ordered K1.5Na0.5Te [No. 72] | r²SCAN+rVV10 | me* along b: 0.26 m_0 | electron effective mass me* along the a direction: 0.27 m_0 | electron effective mass me* along the c direction: 0.28 m_0
SrNiIO6 [C2] | r²SCAN | electron effective mass at 19° from the normal to the bc plane: 2.2 m_0 | me* along b: 4.5 m_0 | electron effective mass me* at 19° from c: 8.9 m_0
Dion–Jacobson layered perovskite RbPb2Nb3O10 | r²SCAN | in-plane electron effective mass m*ab: 0.31 m_0
YSF [Pnma] | r²SCAN | electron effective mass me* along the c direction: 1.1 m_0 | me* along b: 1.9 m_0 | electron effective mass me* along the a direction: 26 m_0
Sr3MnTiO7 [No. 107] | r²SCAN+U | in-plane electron effective mass m*ab: 0.28 m_0
NaLi2RhCl6 [No. 146] | r²SCAN | in-plane electron effective mass m*ab: 7.3 m_0 | electron effective mass me* along the c direction: 5.0 m_0
CsLiRuF6 [No. 149] | r²SCAN | electron effective mass me* along the c direction: 42 m_0
NbIrS4 [No. 31] | r²SCAN+rVV10 | electron effective mass me* along the a direction: 0.46 m_0 | me* along b: 5.0 m_0 | electron effective mass me* along the c direction: 17 m_0
K2NaMgBr5 [No. 36] | r²SCAN+rVV10 | electron effective mass me* along the a direction: 0.33 m_0 | electron effective mass me* along the c direction: 0.37 m_0 | me* along b: 0.38 m_0
CsCdPuS3 [No. 63] | r²SCAN+rVV10 | electron effective mass me* along the c direction: 1.9 m_0 | electron effective mass me* along the a direction: 5.1 m_0
Tl2LaPuS4 [No. 10] | r²SCAN+rVV10 | me* at 2° from a: 4.0 m_0 | me* along b: 9.9 m_0 | electron effective mass at 2° from the normal to the ab plane: 28 m_0
RbKCa2As2 [P4mm] | r²SCAN+rVV10 | in-plane electron effective mass m*ab: 0.24 m_0 | electron effective mass me* along the c direction: 0.37 m_0